crystal  symmetry  case  method  remark  relative total energy (ferromagnetic start = 0) [meV per Mn atom]
MnPdP  Pmmn  spins up-up-down-down  LDA+SOC  doubtful: it includes the strain energy of another functional's geometry  96.57